Calculated properties

In$_{2}$O$_{7}$Ti$_{2}$ in Fd$\bar{3}$m, #227 by r2SCAN+rVV10 -> magnetic moment 0.00 μB/formula unit
WFe4Be2Si in I4/mcm by r2SCAN -> total spin moment per formula unit 9.49 μB
AgS$_{5}$Sr$_{2}$U in Cmc2$_{1}$, #36 by r2SCAN+rVV10 -> net magnetic moment 0.00 μB/formula unit
BF$_{3}$Lu$_{2}$O$_{3}$ in R32, #155 by r2SCAN -> total spin moment per formula unit 0.00 μB
Mo$_{3}$Se$_{3}$Te$_{5}$V in P3m1, #156 by rev-vdW-DF2 (remark: another spin order may be lower) -> total moment μ$_{tot}$ 0.83 μB per formula unit
MoS in Cm by r2SCAN+rVV10 -> total magnetic moment per formula unit 0.00 μB
Br$_{3}$FeTl in Pnma, #62 by r2SCAN+U+rVV10 -> total spin moment 0.00 μB per formula unit
CaNi4Ga in Cmmm by r2SCAN -> total magnetic moment 0.00 μB/formula unit
Zn2Al2InMnS8 in C2/m by OFR2 (remark: another spin order may be lower) -> magnetic moment 4.00 μB per formula unit
Ca$_{4}$Mg$_{3}$ in R$\bar{3}$, #148 by r2SCAN -> magnetic moment per formula unit 0.00 μB
Ge$_{3}$Hf$_{3}$Zr$_{2}$ in Cmcm, #63 by r2SCAN -> net magnetic moment 0.00 μB per formula unit
cementite (Fe3C) in Pnma by r2SCAN0 -> total magnetic moment 9.46 μB/formula unit